Compound, Symmetry, Theory, Remark, Mixing energy relative to MoS₃ and WS₃ in the Imma structure [meV atom⁻¹]
WMoS₆, "C2/m, #12", HISS, doubtful: the cell and its end members may not have kept one structure, -10.01